orthoferrite TmFeO3 by DFT-HSE06 -> ε∞ 4.93, refraction index 2.22, birefringence magnitude 0.060, reflectivity below the band gap 0.144, optical polarizability 7.42 Å³ per formula unit
Ba4Nb2TeO12 (space group R3m) by DFT-r2SCAN -> highest linear electro-optical (Pockels) coefficient 11.4 pm/V, largest EO figure of merit n³r 101 pm/V, maximum electro-optic figure of merit n³r/ε (ε along the field) 3.89 pm/V
Ti4Pd2Zn intermetallic (space group R-3m) by DFT-r2SCAN -> formation enthalpy -0.39 eV atom⁻¹
RbTaV2O8 (space group Pnma) by DFT-r2SCAN -> EFG tensor eigenvalue Vzz for Rb 1.43 ×10²¹ V/m², asymmetry parameter η of the Rb EFG tensor 0.86, Rb NQCC (absolute value) 4.63 MHz, highest-frequency Rb NQR line 2.58 MHz, EFG tensor eigenvalue Vzz for Ta -4.61 ×10²¹ V/m², asymmetry parameter η of the Ta EFG tensor 0.29
TlInGa2Cl8 (space group P-3) by r2SCAN+rVV10 -> convex hull distance ΔE_hull 28 meV atom⁻¹, energy of cohesion 3.13 eV atom⁻¹, ρ 3.44 g/cm3, spin-orbit-corrected formation energy per atom -1.313 eV atom⁻¹
Sc2MgSn3 intermetallic (space group C2/c) by DFT-r2SCAN -> Re εr at 633 nm wavelength 0.68, ε″(633 nm) 30
Sc3PtZn intermetallic (space group Cmcm) by DFT-r2SCAN -> formation enthalpy -0.70 eV atom⁻¹
a-(Nb2O5)0.78(La2O3)0.22 by r2SCAN+rVV10 (remark: a learned potential made the glass) -> mass density 4.94 g/cm3
TiMn3Pt12 intermetallic (space group P4/mmm) by DFT-r2SCAN -> net magnetic moment μ 0.87 μB per atom
Hf3Fe2Si3 (hafnium iron silicide) (space group Cmcm) by DFT-r2SCAN -> mean Bader charge on hafnium atoms 1.46 e, mean Bader charge on iron atoms -0.49 e, mean Bader charge on silicon atoms -1.13 e
In3GaN4 (indium gallium nitride) (space group Cm), Ga 2p XPS peak, reference: gallium, in space group 64 by DFT-r2SCAN -> EB measured from E_VBM 1115.77 eV, core-electron binding energy shift (ΔCEBE) -0.63 eV, initial-state component of the XPS chemical shift -1.91 eV, screening correction to the initial-state core-level shift 1.28 eV
HgCdS2 (mercury cadmium sulfide) (space group I-42d) by r2SCAN+rVV10 -> density of states effective mass for electrons 0.083 m₀, effective DOS Nc (T = 300 K) 6e+17 cm⁻³, gap to the next-higher conduction band 2.99 eV, effective hole mass 0.78 m₀, valence band DOS mass 1.9 m₀, hole effective density of states (Nv) at room temperature 6.7e+19 cm⁻³
wurtzite aluminum nitride, diffusion of interstitial Pt, charge state 0 by RPA+ on r2SCAN's orbitals (remark: this method missed its lab check) -> migration barrier in the (0 0 1) plane 1.36 eV
SrCa2Ga (space group Cmcm) by DFT-r2SCAN -> incompressibility 23 GPa
CaMg2I6 (calcium magnesium iodide) (space group C2/m) by r2SCAN+rVV10 -> effective mass of electrons in the layer plane 0.80 m₀, density of states effective mass for electrons 3.0 m₀, effective DOS Nc (T = 300 K) 1.3e+20 cm⁻³, gap to the next-higher conduction band 0.13 eV, effective hole mass 1.1 m₀, in-plane effective mass of holes 2.5 m₀
Zn16RhSi15O48 (space group P1) by DFT-r2SCAN -> atomic volume 11.0 A^3/atom